| formula | space group | theory | remark | result |
|---|---|---|---|---|
| rhombohedral PbZn3S2Te2 | R3m | PBEsol | - | unit-cell volume (hexagonal axes) 624.7 Å³; number of formula units Z 3 |
| monoclinic Cu2Br3Cl | Pm | HSE06+D3(BJ) | doubtful | unit-cell volume 142.5 Å³; number of formula units Z 1; volume per atom 23.74 Å³ |
| blue bronze K3Mo10O30 | - | vdW-DF3-opt2 | - | unit-cell volume 1207 Å³; number of formula units Z 2 |
| orthorhombic Ag3CuAu8 | C222 | PBE+D3(BJ) | - | unit-cell volume (Z = 2) 430.0 Å³ |
| rhombohedral Pd5In | R32 | r2SCAN | - | unit-cell volume (hexagonal axes) 281.4 Å³; number of formula units Z 3 |
| triclinic CuHg2InTeS3 | P1 | BEEF-vdW | - | unit-cell volume 217.9 Å³; number of atoms in the cell 8 |
| Zr2Co | I4/mcm | HSE06 | - | unit-cell volume (Z = 4) 219.4 Å³ |
| tetragonal Sr3HfSn2O9 | P4/mmm | CHGNet 0.3.0 (machine-learned potential) | - | unit-cell volume 210.6 Å³; number of formula units Z 1; volume per atom 14.04 Å³ |